First-principles data

Calculations on cadmium hexafluorozirconate (R-3, #148) with DFT (r2SCAN) yield a conventional cell volume (hexagonal axes) of 455.9 Å³, a number of formula units Z of 3 and a volume per atom of 19.00 Å³.
With DFT (r2SCAN), we obtain for ZnBaOTe (P3m1, #156) a conventional cell volume of 102.8 Å³ and a number of atoms in the cell of 4.
Calculations on Ge5Si (P3m1, #156) with PET-OMat-S (machine-learned potential) yield a conventional cell volume of 139.4 Å³, a number of formula units Z of 1 and a volume per atom of 23.23 Å³.
With rigid-ion Morse (force field), we obtain for magnesium oxide (Pm-3m, #221) a conventional cell volume of 17.96 Å³ and a number of formula units Z of 1.
With DFT-PBEsol, we obtain for barium strontium lead fluoride (BaSrPbF6) (Imm2, #44) a conventional cell volume (Z = 2) of 314.4 Å³ and a volume per atom of 17.46 Å³.
Calculations on Mn2La2O3Se2 (I4/mmm, #139) with r²SCAN+rVV10 yield a conventional cell volume of 318.4 Å³ and a number of atoms in the cell of 18.
Calculations on barium hafnium oxide (Ba6HfO8) (Fm-3m, #225) with DFT-PBEsol yield a conventional cell volume of 1212 Å³, a number of atoms in the cell of 60 and a volume per atom of 20.20 Å³.
Calculations on CdGeN2 (I-42d) with DFT (r2SCAN) yield a conventional cell volume (Z = 4) of 209.4 Å³ and a volume per atom of 13.09 Å³.
With DFT (LDA), we obtain for TiCl2 (Fmm2) a conventional cell volume (Z = 4) of 216.8 Å³ and a volume per atom of 18.06 Å³.
With r²SCAN50, we obtain for silver mercury zirconium telluride (Ag2HgZrTe4) (I-42m, #121) a conventional cell volume of 538.7 Å³, a number of formula units Z of 2 and a volume per atom of 33.67 Å³.
With DFT-PBEsol, we obtain for TiTaNb2 intermetallic (Pmmm, #47) a conventional cell volume (4 atoms) of 68.89 Å³.
Calculations on Mg3BeTe3S (Cm, #8) with DFT (r2SCAN) yield a conventional cell volume (16 atoms) of 446.2 Å³.
With r²SCAN+rVV10, we obtain for Ta3O6N (C2/m, #12) a conventional cell volume of 826.2 Å³, a number of formula units Z of 6 and a volume per atom of 13.77 Å³.
With DFT (r2SCAN), we obtain for Ca3MgO (Pm-3m) a conventional cell volume of 122.0 Å³ and a number of formula units Z of 1.
With rev-vdW-DF2, we obtain for chromium tribromide (R-3, #148) a conventional cell volume (hexagonal axes, 24 atoms) of 630.5 Å³.
Calculations on KW5ReAsTe7 (P1) with DFT (r2SCAN) yield a conventional cell volume (Z = 1) of 388.5 Å³ and a volume per atom of 25.90 Å³.